Simulation summary

| Formula | Symmetry | System | Functional | Remark | Result |
|---|---|---|---|---|---|
| cubic Y2O3 | Ia-3 | interstitial Pd, in the growth that favours it most | r2SCAN with HSE06 band edges | further charges may be stable | E_f(q = +4, EF = E_VBM) -3.23 eV; E_f(q = +3, EF = E_VBM) -2.43 eV; E_f(q = +2, EF = E_VBM) -1.14 eV; E_f(q = +1, EF = E_VBM) 0.90 eV; E_f(q = 0, EF = E_VBM) 3.77 eV; E_f(q = -1, EF = E_VBM) 9.04 eV |
| θ-aluminium oxide | - | nitrogen-nitrogen pair (N_O–N_O) | PBE0 | - | complex binding energy for N_O• + N_O•• ⇌ (N_O–N_O)••• (energy released on pairing) 2.96 eV; complex binding energy for N_O• + N_O• ⇌ (N_O–N_O)•• (energy released on pairing) 2.52 eV; complex binding energy for N_O× + N_O× ⇌ (N_O–N_O)× (energy released on pairing) 2.01 eV; complex binding energy for N_O′ + N_O′ ⇌ (N_O–N_O)′′ (energy released on pairing) -0.59 eV |
| MnH2F6 | C2/c, monoclinic | - | HSE06 | - | size of the largest magnetic moment inside any manganese atomic sphere 2.40 μ_B |
| YTiCu2 | P4/mmm | on the lattice of YTiRu2 | r2SCAN | - | ⟨dNN⟩ 2.714 Å; mean distance d_avg of the 13 nearest atoms from the Cu site 2.915 Å |
| CaNiSi2O6 | C2/c, monoclinic | - | r2SCAN+U | - | electron effective mass along b 23 m_e; electron effective mass along a 35 m_e |
| La3Al5O12 garnet | - | - | r2SCAN | - | average energy of the polar longitudinal-optic modes 71 meV |
| Pb2ZrTiO6 (lead zirconate titanate 50/50) | R3m, rhombohedral | sulfur on the oxygen site (S_O), site 9b at 0.17 0.83 0.29 | r2SCAN with HSE06 band edges | further charges may be stable | PL FWHM (300 K, electron capture, initial charge +4) 0.52 eV |
| SnN2S2 | C2/m, monoclinic | conduction electrons | r2SCAN + spin-orbit coupling | - | thermopower S with 1e+18 carriers/cm³ at 600 K -662 μV/K; thermopower S with 1e+19 carriers/cm³ at 600 K -463 μV/K; thermopower S with 1e+20 carriers/cm³ at 600 K -265 μV/K; thermopower S with 1e+21 carriers/cm³ at 600 K -79 μV/K |